Formula & Space group & Case & Functional & Remark & Result \\
\hline
hexagonal V₇Ru₆B₈ & P6/m & - & r2SCAN meta-GGA & - & plasma frequency 2.41 eV; rms Fermi velocity 2.45 ×10⁵ m/s; resistivity times mean free path 22.8 ×10⁻¹⁶ Ω m²; lowest plasma frequency 1.54 eV; highest plasma frequency 3.57 eV; resistivity times mean free path along best axis 11.3 ×10⁻¹⁶ Ω m² \\
orthorhombic Ca₂MnWN₄ & Pmn2₁ & - & r2SCAN meta-GGA & - & field gradient Vzz (Ca) -2.71 ×10²¹ V/m²; field gradient's asymmetry (Ca) 0.41; quadrupole coupling size (Ca) 2.67 MHz; highest NQR line (Ca) 0.563 MHz; field gradient Vzz (Mn) 1.67 ×10²¹ V/m²; field gradient's asymmetry (Mn) 0.06 \\
TaPtS3Se & P3m1 & - & r²SCAN+D3(BJ) & - & lowest optical phonon at the zone centre (negative if imaginary) 17.62 cm⁻¹ \\
orthorhombic TaMo₂ & Cmme & - & PET-OMat-S (machine-learned potential) & - & formation energy -0.04 eV/atom \\
layered hexagonal MgMoN₂ & - & P = 3 GPa & PET-OMAD-S (machine-learned potential) & - & shear modulus (Hill average) 206.3 GPa; Young's modulus (Hill average) 491.8 GPa; elastic constant C11 570.3 GPa; elastic constant C12 157.8 GPa; elastic constant C13 95.05 GPa; elastic constant C33 562.1 GPa \\
tetragonal Pd₁₂Al₃Bi & P4/mmm & - & r2SCAN meta-GGA & - & mean interband ε2 from 800 to 2500 nm 38 \\
rhombohedral K₄HgAs₂ & R-3m & neutral V_As defect, As-rich limit & r²SCAN+rVV10 & - & formation energy 2.09 eV \\
triclinic LiCr(PO₄)(OH) & P-1 & - & r²SCAN+U & - & electrons per atom (filled shells, Cr 3d) 4.0; band centre from the valence band top (filled shells, Cr 3d) -2.25 eV; electrons per atom (filled shells, H 1s) 0.3; band centre from the valence band top (filled shells, H 1s) -6.49 eV; electrons per atom (filled shells, P 3p) 1.0; band centre from the valence band top (filled shells, P 3p) -6.02 eV \\
tetragonal HfMn₂Pt₉ & P4/mmm & neutral V_Mn defect, Mn-rich limit & r2SCAN meta-GGA & - & formation energy 2.81 eV \\
rhombohedral Mg₂MnWO₆ & R3 & - & r²SCAN+U & - & volume 10.8 Å³/atom \\
orthorhombic BaSe₂ & C222₁ & - & r²SCAN+rVV10 & - & formation energy -1.63 eV/atom \\
orthorhombic SrBi₂Ta₂O₉ (100) & Cmc2₁ & O-terminated, with Bi beneath & r²SCAN+rVV10 & - & calculated gap at face 2.67 eV \\
Hf2TiS4Se2 & Cm & - & rev-vdW-DF2 & doubtful: the gap is so narrow that the bands may be crossed or inverted & calculated band gap 0.13 eV \\
monoclinic BaFe₂Nb₂(PO₄)₆ & P2₁/c & - & r²SCAN+U & - & gap slope with pressure 44.9 meV/GPa; calculated gap slope with log volume -5.68 eV; calculated least direct gap slope with log volume -5.65 eV; log moment slope with log volume 0.02; hydrostatic bulk modulus 126 GPa \\
cubic Zr₆Ru₇Ga₁₆ & Fm-3m & - & r2SCAN meta-GGA & - & permittivity at 633 nm (ε1) -4.2; permittivity at 633 nm (ε2) 20 \\
orthorhombic LaPtZn₂Al & Imm2 & - & r2SCAN meta-GGA & - & quadrupole coupling size (Al) 5.48 MHz; highest NQR line (Al) 1.49 MHz \\